Crystal & Symmetry & Theory & Remark & Result \\
\hline
C2 N1 V3 & Immm, No. 71 & HSE06 & - & volume of the conventional unit cell (Z = 2) 103.1 Å³ \\
Li2CaPbBr6 & R3 & r2SCAN & - & volume of the unit cell (hexagonal axes, Z = 3) 868.9 Å³ \\
F6 Mn1 Pd1 Tl2 & P4/mmm, No. 123 & r²SCAN+U & - & unit cell volume (Z = 1) 155.7 Å³ \\
L12 TaRh₃ & Pm-3m, No. 221 & sX-LDA & - & cell volume 55.43 Å³; number of formula units Z 1 \\
Ga1 In1 P2 & Pmn2₁, No. 31 & PBEsol & - & unit cell volume (8 atoms) 180.7 Å³; volume per atom 22.59 Å³ \\
I1 Nb1 O6 & P-42₁m, No. 113 & r²SCAN+rVV10 & - & unit cell volume (16 atoms) 195.2 Å³ \\
Al3 Sc1 & R-3m, No. 166 & r2SCAN & - & unit cell volume (hexagonal axes, Z = 9) 616.7 Å³ \\
C2 Ge3 Si3 Sn2 & R3m, No. 160 & SevenNet-l3i5 (machine-learned potential) & doubtful: it relaxed to a cell whose proportions differ from the given one's by over 8% & cell volume V (hexagonal axes) 563.5 Å³; number of formula units Z 3; volume per atom 18.78 Å³ \\
Nb1 O5 V1 & Pmn2₁, No. 31 & r2SCAN & - & unit cell volume (Z = 2) 183.0 Å³ \\
C1 Si2 & Imm2, No. 44 & PET-MAD-S 1.6 (machine-learned potential) & - & volume of the unit cell (12 atoms) 153.3 Å³; volume per atom 12.77 Å³ \\
Co4 Ni2 Pd3 & Immm, No. 71 & r2SCAN & - & unit cell volume (Z = 2) 220.9 Å³ \\
hcp Cu & - & SCAN & - & volume of the conventional unit cell (2 atoms) 22.82 Å³ \\
Ge2 Si2 Ti1 V1 & F222, No. 22 & PET-MAD-S 1.6 (machine-learned potential) & - & unit cell volume 338.1 Å³; number of formula units Z 4; volume per atom 14.09 Å³ \\
Cd1 Pb2 S3 & Cmcm, No. 63 & r2SCAN & - & cell volume 593.0 Å³; number of atoms in the cell 24 \\
Au1 Mg1 Rb1 Te2 & Cmme, No. 67 & HSE06 & - & volume of the conventional unit cell 704.5 Å³; number of formula units Z 4 \\
Mo3 Se1 Te7 W1 & P3m1, No. 156 & r²SCAN+rVV10 & - & conventional cell volume (12 atoms) 300.0 Å³; volume per atom 25.00 Å³ \\